Simulation summary

According to r2SCAN+rVV10, As4 Cd1 (space group P4$_{1}$2$_{1}$2) has a theoretical density of 5.67 g cm⁻³, an E$_{hull}$ (compound itself excluded from the hull) of -1 meV atom⁻¹ and an E$_{coh}$ of 2.79 eV atom⁻¹.
According to r2SCAN+U, Cr2 O4 Sr1 (space group Pmmn) has an E above hull of 0.0 meV atom⁻¹ and a theoretical density of 4.83 g cm⁻³.
According to HSE06 with spin–orbit coupling, electrons in MgAgSb (space group F-43m) has a Seebeck coefficient (1e+18 cm⁻³ doping, 300 K) of -1 μV/K, a Seebeck coefficient (1e+19 cm⁻³ doping, 300 K) of -1 μV/K, a Seebeck coefficient (1e+20 cm⁻³ doping, 300 K) of -2 μV/K and a Seebeck coefficient (1e+21 cm⁻³ doping, 300 K) of -7 μV/K.
According to r2SCAN+D3(BJ), ordered In$_{0.5}$Ga$_{0.5}$S$_{0.5}$Se$_{0.5}$ (space group Pm) has a direction-averaged hole mass m$_{h}$ (harmonic mean) of 0.341 m_e.
According to r2SCAN+rVV10, TlCu3In7Te12I (space group R3) has a volume per atom of 33.6 Å³ per atom.
At the r2SCAN level, MnCo3H4 (space group Pm-3m) shows a mean Mn Bader volume of 9.1 Å^3, a mean Co Bader volume of 9.9 Å^3 and a mean H Bader volume of 3.2 Å^3.
According to r2SCAN+rVV10, Nb2 Te3 (space group C2/m) (600 K) (remark: metallic, and in good metals electrons carry most of the heat; the lattice part leaves out scattering by electrons, so may be too high) has an a-axis phonon thermal conductivity κ$_{ph}$ of 0.96 W/mK, a lattice contribution to the b-axis thermal conductivity of 1.7 W/mK and a c-axis lattice thermal conductivity of 1.5 W/mK.
At the r2SCAN level, Ag1 Al4 Zn7 (space group P$\bar{3}$m1) shows a second-order elastic constant C$_{11}$ of 121 GPa, a second-order elastic constant C$_{12}$ of 63.9 GPa, a second-order elastic constant C$_{13}$ of 77.0 GPa, a second-order elastic constant C$_{33}$ of 145 GPa, a second-order elastic constant C$_{44}$ of 53.2 GPa and a second-order elastic constant C$_{14}$ of 4.6 GPa.
According to HISS, C4 Co1 Hg1 N4 Se4 (space group I$\bar{4}$) (ε$_{biax}$ = -0.8% in the (001) plane) (remark: doubtful: the k-points may have missed a band edge, or a crossing of bands) has a computed band-gap energy of 3.82 eV.
At the HISS level, Br2 Cl2 Mg1 Rb2 (space group I4/mmm) shows a Debye temperature from elastic constants of 186.8 K.
According to r2SCAN, Ga2 La1 Pt1 Si1 (space group I4mm) has a bare intraband plasma frequency ħω_p of 4.24 eV, a minimum Drude plasma frequency over polarization directions of 4.13 eV, a position of the lowest plasmon resonance of 14.41 eV, a percentage of solar radiation absorbed by an opaque slab of 42 %, a visible light transmission (VLT) through a 10 nm film of 22 % and a hyperbolic bandwidth of 0.00 eV.
At the r2SCAN level, Ag1 Au1 La2 (space group Pm) shows a La 5d partial density of states at the Fermi level per eV per La atom of 0.90, a La 4f partial density of states at the Fermi level per eV per La atom of 0.098, an Ag 4d partial density of states at the Fermi level per eV per Ag atom of 0.036 and an Au 5d partial density of states at the Fermi level per eV per Au atom of 0.044.
According to r2SCAN, Al6 Co5 Ru1 (space group Cmmm) has a plasma energy of 3.76 eV, an rms Fermi velocity ⟨v_F²⟩^(1/2) of 5.60 ×10⁵ m/s, a bulk resistivity × electron mean free path of 20.9 ×10⁻¹⁶ Ω m², a lowest free-carrier plasma energy of 3.31 eV, a maximum Drude plasma frequency of 4.15 eV and a product of resistivity and electron mean free path along the most favourable axis of 17.3 ×10⁻¹⁶ Ω m².
At the r2SCAN level, F6 K1 Pb1 Pd1 (space group Imma) shows an energy separation to the next valence band of the same spin of 0.00 eV.
At the r2SCAN+rVV10 shifted to the HSE06 gap level, C$_{18}$H$_{16}$N$_{2}$S$_{2}$ (space group P2$_{1}$/c) shows a direct absorption onset at α = 1 μm⁻¹ of 4.25 eV, a computed optical absorption onset relative to E$_{g}$ of 0.06 eV, a direct absorption onset at α = 10 μm⁻¹ of 4.34 eV, an optical absorption coefficient for vertical transitions at a wavelength of 589 nm of 0.00 per μm and an ideal solar cell efficiency for a 0.5 μm thick absorber with direct absorption only of 0.0 %.
At the r2SCAN level, Au4 C9 Pt2 Ti12 (space group P$\bar{3}$m1) shows an incompressibility of 200 GPa.
At the r2SCAN level, gallium replacing silicon at the interface between WSi$_{2}$(110) and Si(111) (1.95 x 10^14 cm^-2) (remark: a nearly equal site gives another shift; an idealized interface; this method failed its lab check) shows an electron injection barrier at the contact of 0.57 eV and a SBH for holes of 0.21 eV.
According to LDA, Al2 As1 B1 P2 (space group I$\bar{4}$m2) ([100] axis strained by +2%, remaining dimensions unchanged) has a computed minimum direct band gap of 0.666 eV.
According to r2SCAN, Ga2CS (space group I-42d) (-3.6% biaxial strain in the (100) plane) has a ΔE vs. the undeformed cell of 26.66 meV atom⁻¹ and a mean in-plane stress σ$_{∥}$ (positive = tensile) of -7.885 GPa.
According to r2SCAN+rVV10, Ca2ZnBiSb (space group Pmmn) has a shear modulus G of 24.8 GPa, a Young's modulus (Y) of 62.2 GPa, a Poisson ratio of 0.25, a theoretical density of 5.53 g cm⁻³, an incompressibility K of 41.1 GPa and a Ranganathan–Ostoja-Starzewski anisotropy index of 0.15.
According to r2SCAN+rVV10, the Na(111) [Im$\bar{3}$m]/CdF$_{2}$(111) [Fm$\bar{3}$m] interface has a minimum interfacial distance of 2.15 angstrom and an interfacial dipole shift of -1.58 eV.
At the r2SCAN level, P1 S3 Sc6 Se2 (space group C2/m) shows a volume per atom of 18.8 Å³ per atom.
At the r2SCAN level, the (111) facet of cubic Gd$_{2}$O$_{3}$ (top layer 3 O, then 3 O and 3 O, from the bulk band edges) shows a surface IP of 5.76 eV.
At the r2SCAN level, Cs1 H6 In1 Ru1 (space group P312) shows a second-order elastic constant C$_{11}$ of 92.0 GPa, a second-order elastic constant C$_{12}$ of 47.0 GPa, a second-order elastic constant C$_{13}$ of 10.5 GPa, a second-order elastic constant C$_{33}$ of 59.7 GPa, a second-order elastic constant C$_{44}$ of 0.9 GPa and a second-order elastic constant C$_{15}$ of -1.1 GPa.
According to HSE06, Ge1 Pd1 Ti1 (space group P$\bar{6}$m2) (remark: doubtful) has a Fermi-surface average of v$_{F}$ of 4.093 10⁵ m/s.
At the r2SCAN+rVV10 level, PdGeSeS2 (space group C2/m) shows an rms vibrational amplitude of palladium along a single axis at T = 298 K of 0.107 angstrom, an rms vibrational amplitude of germanium along a single axis at T = 298 K of 0.111 angstrom, an rms vibrational amplitude of selenium along a single axis at T = 298 K of 0.111 angstrom and an rms vibrational amplitude of sulfur along a single axis at T = 298 K of 0.118 angstrom.
According to r2SCAN with spin–orbit coupling, MgGa2Te2Se2 (space group C2) has a r2SCAN band gap with spin-orbit coupling of 1.89 eV.
At the LDA level, SrMnO3 (space group R-3c) (spins alternating (0001) planes) shows a maximum site-projected spin moment of 2.358 Bohr magnetons. Measurements on SrMnO3 (cubic, Pm-3m) find an ordered moment of 2.6 μB (for Mn, 77 K).
At the r2SCAN level, Mo1 Nb1 Ti2 (space group C2/m) shows a Ti 3d partial density of states at the Fermi level per eV per Ti atom of 1.28, a Nb 4d partial density of states at the Fermi level per eV per Nb atom of 0.79 and a Mo 4d partial density of states at the Fermi level per eV per Mo atom of 0.93.
According to r2SCAN, Rh2IrPt (space group R-3m) has a R at λ = 450 nm of 76 %, a R at λ = 550 nm of 80 %, a R at λ = 633 nm of 80 % and a R at λ = 650 nm of 80 %.
According to r2SCAN, Fe9 Sc2 Y1 (space group R$\bar{3}$m) has an Y 4d partial density of states at the Fermi level per eV per Y atom of 0.36, a Sc 3d partial density of states at the Fermi level per eV per Sc atom of 0.36 and a Fe 3d partial density of states at the Fermi level per eV per Fe atom of 0.52.
At the r2SCAN+rVV10 level, Cl1 I2 Nb1 O1 (space group C2) shows a minimum Nb–O interatomic distance of 1.81 angstrom, a minimum Nb–Cl interatomic distance of 2.54 angstrom and a minimum Nb–I interatomic distance of 2.66 angstrom.